| formula | symmetry | functional | result |
|---|---|---|---|
| ScBi$_3$Se$_6$ | P2$_1$/m | r2SCAN+rVV10 | unit-cell volume (Z = 2) 547.2 Å³ |
| zirconium monosulfide | P6$_3$/mmc | r2SCAN | unit-cell volume (4 atoms) 70.88 Å³; volume per atom 17.72 Å³ |
| Al$_6$ZnNi$_5$ | Cmmm | r2SCAN | unit-cell volume (24 atoms) 291.1 Å³ |
| β-pyrochlore Os$_2$RbO$_6$ | - | rev-vdW-DF2 | unit-cell volume (Z = 8) 1048 Å³; volume per atom 14.56 Å³ |
| Co3Pd | C2/m | MACE-MPA-0 (machine-learned potential) | unit-cell volume (16 atoms) 195.4 Å³ |
| AlZnSbTe | R3m | r2SCAN+rVV10 | unit-cell volume (hexagonal axes, Z = 6) 688.8 Å³ |
| Rb$_2$AsPS$_4$ | P1 | LDA | unit-cell volume 227.5 Å³; number of atoms in the cell 8 |
| Mn2Al3Si3O11(OH)3 | P21/m | optB86b-vdW | unit-cell volume 459.0 Å³; number of formula units Z 2 |
| AuNi | Pm-3m | LDA | unit-cell volume (Z = 1) 26.57 Å³ |
| Cu$_2$Ag | Cmcm | HSE06 | unit-cell volume 168.1 Å³; number of formula units Z 4 |
| Bi$_2$Sb$_4$O$_8$BrCl | I4/mmm | SG4 | unit-cell volume 517.0 Å³; number of atoms in the cell 32 |
| Al$_6$Co$_5$Mn | Cmmm | r2SCAN | unit-cell volume (Z = 2) 281.8 Å³ |
| YAgO2 | P63/mmc | PBEsol | unit-cell volume (Z = 2) 129.2 Å³; volume per atom 16.15 Å³ |
| NiSrSe$_3$ | P6$_3$mc | PBEsol | unit-cell volume 221.8 Å³; number of atoms in the cell 10 |
| AuScZn2 | Fm-3m | PBEsol | unit-cell volume (16 atoms) 251.9 Å³; volume per atom 15.75 Å³ |
| BiNaO$_2$ | P$\bar{3}$m1 | r2SCAN | unit-cell volume 144.8 Å³; number of formula units Z 2 |